Calculated properties

Task: estimate the r2SCAN+rVV10 result for a-SiBCaON (25.5 at.% Si, 9.6 at.% B, 4.8 at.% Ca, 40.3 at.% O and 19.9 at.% N) (remark: a learned potential made the glass).
Answer: gravimetric density 2.463 g/cc, Young modulus 87.929 GPa, avg. CN of cations 3.996, bond length averaged over all bonds 1.777 angstrom and ΔE_form -2.236 eV/atom

Task: estimate the r2SCAN result for SrLiIn4Pd2 [Immm].
Answer: volumetric mass density 7.139 g/cc, mean nearest-neighbour (NN) spacing 2.733 angstrom, unit cell dimension a 4.279 angstrom, lattice parameter b 8.087 angstrom, c-axis length 10.31 angstrom and mean bond length between the Li site and its 2 nearest neighbours 2.508 angstrom